DFT results

ZB indium phosphide, complex formed by a nitrogen dopant on a phosphorus site and an oxygen dopant on a phosphorus site by HSE06 -> charge-state transition level (0/1+) referenced to the VBM 1.15 eV, charge-state transition level (0/1+) under the CBM 0.20 eV, charge-state transition level (1−/0) referenced to the VBM 1.24 eV, charge-state transition level (1−/0) under the CBM 0.12 eV
Y$_{3}$LaBaSi$_{3}$O$_{13}$ (space group P6$_{3}$, hexagonal) by HSE06 -> calculated E$_{g}$ (direct) 6.06 eV, calculated band-gap energy (incl. SOC) 6.07 eV
AgInS$_{2}$ (silver indium sulfide) (space group R$\bar{3}$m, rhombohedral), sulfur vacancy defect, Δμ at the growth limit of lowest defect ΔH$_{f}$ by r²SCAN with HSE06 band edges (remark: further charges may be stable) -> formation energy in the +2 charge state with the Fermi level at the valence band maximum -0.09 eV, formation energy in the +1 charge state with the Fermi level at the valence band maximum 0.78 eV, formation energy in the 0 charge state with the Fermi level at the valence band maximum 1.65 eV
nickel platinum telluride NiPtTe$_{2}$ (space group R3m, rhombohedral) by r²SCAN+rVV10 -> atomic volume 21.4 Å^3/atom
Sc-Co-Ru compound Sc$_{2}$CoRu$_{3}$ (space group R$\bar{3}$m, rhombohedral) by r2SCAN -> atomic volume 15.6 Å^3/atom
Zr5Mn4Zn (space group P4/mmm) by r2SCAN -> zinc electric field gradient (V$_{zz}$) -3.83 ×10²¹ V/m², EFG asymmetry (Zn) 0.00, magnitude of the Zn quadrupole coupling constant 11.3 MHz, highest pure quadrupole resonance frequency of zinc 3.39 MHz
Y-Pd-Ga-Sn compound Y$_{2}$Pd$_{4}$Ga$_{3}$Sn (space group P$\bar{4}$m2, tetragonal) by r2SCAN -> width of the energy range where the principal components of Re ε differ in sign 0.00 eV, mean interband ε″ (800–2500 nm) 39
strontium protactinium vanadium oxide Sr$_{3}$PaV$_{2}$O$_{9}$ (space group P1, triclinic) by HSE06 -> largest sphere-integrated V moment magnitude 1.46 μB
Cs2Sn2ICl5 (space group Amm2) by r²SCAN+rVV10 -> E$_{f}$ -1.58 eV/atom
barium indium germanide Ba$_{5}$InGe$_{2}$ (space group I4/mcm, tetragonal) by r2SCAN -> 11 component of the elastic stiffness tensor in Voigt notation 40.9 GPa, 12 component of the elastic stiffness tensor in Voigt notation 14.1 GPa, 13 component of the elastic stiffness tensor in Voigt notation 14.3 GPa, 33 component of the elastic stiffness tensor in Voigt notation 36.8 GPa, 44 component of the elastic stiffness tensor in Voigt notation 12.3 GPa, 66 component of the elastic stiffness tensor in Voigt notation 18.5 GPa
Au-Zn compound Au$_{3}$Zn$_{5}$ (space group Cmmm, orthorhombic) by r2SCAN -> resistivity × MFP, worst axis 10.2 ×10⁻¹⁶ Ω m²
Sc-Rh-Pt-Sn compound ScRhPtSn (space group I$\bar{4}$m2, tetragonal) by PBEsol -> mean ρ$_{0}$ × λ over crystal directions 31.71 10⁻¹⁶ Ω m², ρλ figure of merit for basal-plane transport 48.52 10⁻¹⁶ Ω m², ρλ along the c-axis 18.73 10⁻¹⁶ Ω m², Poisson's ratio (Voigt–Reuss–Hill average) 0.337, polycrystalline longitudinal sound velocity 4.694 km/s, isotropic aggregate V$_{S}$ 2.326 km/s
manganese titanium oxide MnTi$_{3}$O$_{8}$ (space group P6$_{3}$mc, hexagonal) by r²SCAN+U -> 11 component of the elastic stiffness tensor in Voigt notation 316 GPa, 12 component of the elastic stiffness tensor in Voigt notation 108 GPa, 13 component of the elastic stiffness tensor in Voigt notation 84.1 GPa, 33 component of the elastic stiffness tensor in Voigt notation 201 GPa, 44 component of the elastic stiffness tensor in Voigt notation 59.7 GPa
strontium lanthanum selenide SrLa$_{4}$Se$_{5}$ (space group C2/m, monoclinic) by r²SCAN+rVV10 -> free-carrier plasma energy without interband screening 3.68 eV, minimum unscreened plasma energy over polarizations 2.94 eV, lowest plasmon energy 11.36 eV, total solar absorptance of an opaque surface 50 %, visible light transmittance of a 10 nm film 72 %, width of the energy range where the principal components of Re ε differ in sign 0.00 eV
MgCu$_{2}$GeSe$_{4}$ (space group I$\bar{4}$, tetragonal) by r2SCAN -> atomic volume 22.6 Å^3/atom
HfZrPd4Ga2 (space group P-6m2) by r2SCAN -> shear modulus μ 53.8 GPa, Young's modulus of elasticity 146 GPa, Poisson ratio 0.35, ρ 10.2 g/cc, bulk modulus B 164 GPa, A$_{U}$ 0.30
AgVP2S6 (space group P2/c) by r²SCAN+rVV10 -> average Ag vibrational frequency ω$_{av}$ 49 1/cm, average V vibrational frequency ω$_{av}$ 199 1/cm, average P vibrational frequency ω$_{av}$ 403 1/cm, average S vibrational frequency ω$_{av}$ 250 1/cm
Ge$_{2}$ON$_{2}$ (space group Cmc2$_{1}$, orthorhombic), neutral oxygen vacancy defect, μ_O at the O-rich limit by r2SCAN -> formation energy without structural relaxation 4.30 eV, variation of the total magnetic moment 0.0 μB
Ti6CuGa2 (space group P-62m), (10-10) surface, 18.8 Å film by HSEsol -> calculated bandgap 0.00 eV
LiZnP (lithium zinc phosphide) (space group F$\bar{4}$3m, cubic) by r2SCAN -> average Li vibrational frequency ω$_{av}$ 358 1/cm, average Zn vibrational frequency ω$_{av}$ 138 1/cm, average P vibrational frequency ω$_{av}$ 272 1/cm
Zr$_{2}$O$_{9}$As$_{2}$ (space group Cmce, orthorhombic), temperature: 300 K by r2SCAN -> third- to second-order force ratio F$_{3}$/F$_{2}$ in percent at classical thermal displacements 14, four-phonon scattering as a percentage of all scattering of heat-carrying phonons 23, coherences' conductivity κ$_{C}$ as a percentage of total lattice thermal conductivity 20
tungsten titanium carbide WTi$_{4}$C$_{5}$ (space group R3m, rhombohedral) by r2SCAN -> atomic volume 11.5 Å^3/atom
barium indium hafnium fluoride BaIn$_{2}$HfF$_{8}$ (space group P2/m, monoclinic) by r2SCAN -> energy spacing of the two uppermost valence bands 0.69 eV
Ag-Co-Cu-Al compound AgCo$_{2}$Cu$_{2}$Al$_{5}$ (space group C2/m, monoclinic) by MACE-MPA-0 (machine-learned potential) -> atomic volume 14.1 Å^3/atom
C3H5N5O2 (space group C2/c) by r²SCAN+rVV10 -> C 2p electron count per atom (filled states) 2.2, barycentre of the filled part of the C 2p band referenced to the valence band edge E$_{v}$ -6.46 eV, H 1s electron count per atom (filled states) 0.5, barycentre of the filled part of the H 1s band referenced to the valence band edge E$_{v}$ -7.03 eV, O 2p electron count per atom (filled states) 4.6, barycentre of the filled part of the O 2p band referenced to the valence band edge E$_{v}$ -4.22 eV
yttrium gold germanide YAuGe (space group P6$_{3}$mc, hexagonal) by r2SCAN -> shear modulus μ 49.1 GPa, Young's modulus of elasticity 127 GPa, Poisson ratio 0.29, ρ 9.48 g/cc, bulk modulus B 95.7 GPa, A$_{U}$ 0.35
RbOH·H$_{2}$O (space group Cmc2$_{1}$, orthorhombic), hydrogen interstitial, Δμ at the growth limit of lowest defect ΔH$_{f}$ by r²SCAN with HSE06 band edges -> formation energy in the +1 charge state with the Fermi level at the valence band maximum -2.59 eV, formation energy in the -1 charge state with the Fermi level at the valence band maximum 5.59 eV
platinum indium telluride Pt$_{2}$InTe$_{3}$ (space group P$\bar{3}$m1, trigonal) by r²SCAN+rVV10 -> resistivity × MFP, worst axis 49.5 ×10⁻¹⁶ Ω m²
Ni$_{6}$Pt$_{5}$PdFe$_{2}$Mn$_{2}$ (space group Fmm2, orthorhombic) by PBEsol -> total magnetic moment per atom 1.18 μB per atom
LaRbPo$_{2}$ (space group R$\bar{3}$m, rhombohedral) by r²SCAN+rVV10 -> atomic volume 42.8 Å^3/atom
Y-Ni-Al compound Y$_{12}$Ni$_{5}$Al (space group Immm, orthorhombic) by r2SCAN -> CIE L* 78, CIELAB a* 0.00, CIELAB b* 2, chroma in the CIE L*a*b* colour space 2
CaIn2SnO6 (space group R3) by r2SCAN -> Frohlich constant for electrons 1.16, electron polaron stabilization energy 81 meV, electron effective mass including polaronic renormalisation 0.33 m₀, Fröhlich α (holes) 5.36, hole-polaron binding energy E$_{b}$ 397 meV, average longitudinal optical (LO) phonon energy 69 meV